First-principles data

crystal & symmetry & theory & result \\
\hline
monoclinic NaEuO$_2$ & No. 15 & r2SCAN meta-GGA & log moment slope with log volume 0.06; hydrostatic bulk modulus 80.9 GPa \\
monoclinic Mn$_2$PtS$_6$ & No. 12 & r2SCAN+rVV10 & log moment slope with log volume 0.28; hydrostatic bulk modulus 30.8 GPa \\
tetragonal La$_2$FeRhSi$_2$ & No. 115 & r2SCAN meta-GGA & log moment slope with log volume 0.69; hydrostatic bulk modulus 64.3 GPa \\
Gd5In3O & I4/mcm & r2SCAN meta-GGA & log moment slope with log volume 0.06; hydrostatic bulk modulus 58.7 GPa \\
cubic Y$_{12}$Co$_6$Pd & No. 204 & r2SCAN meta-GGA & log moment slope with log volume 4.44; hydrostatic bulk modulus 52.2 GPa \\
tetragonal La$_6$Co$_{13}$Sn & No. 140 & r2SCAN meta-GGA & log moment slope with log volume 0.51 \\
Gd5Ru19P12 & P-62m & r2SCAN meta-GGA & log moment slope with log volume 0.05; hydrostatic bulk modulus 219 GPa \\
tetragonal Sc$_6$GaAl & No. 123 & r2SCAN meta-GGA & log moment slope with log volume 0.61; hydrostatic bulk modulus 65.6 GPa \\
tetragonal CaCoPdGe$_2$ & No. 119 & r2SCAN meta-GGA & log moment slope with log volume 1.22; hydrostatic bulk modulus 92.5 GPa \\
monoclinic Sc$_3$ZnGa$_3$ & No. 12 & r2SCAN meta-GGA & log moment slope with log volume 0.54; hydrostatic bulk modulus 86.7 GPa \\
rhombohedral CoZr$_3$S$_6$ & No. 148 & r2SCAN meta-GGA & log moment slope with log volume 0.52; hydrostatic bulk modulus 66.3 GPa \\
Co4Pt5 & I4/mmm & r2SCAN meta-GGA & log moment slope with log volume 0.34; hydrostatic bulk modulus 222 GPa \\
rhombohedral Ni$_2$MnRhO$_6$ & No. 146 & r2SCAN+U & log moment slope with log volume 0.92; hydrostatic bulk modulus 209 GPa \\
MnNi6Rh2 & C2/m & r2SCAN meta-GGA & log moment slope with log volume 1.23; hydrostatic bulk modulus 196 GPa \\
orthorhombic MnAu$_8$In$_2$ & No. 71 & r2SCAN meta-GGA & log moment slope with log volume 0.18; hydrostatic bulk modulus 120 GPa \\
cubic TaCo$_2$Zn & No. 225 & r2SCAN meta-GGA & log moment slope with log volume 1.84; hydrostatic bulk modulus 193 GPa \\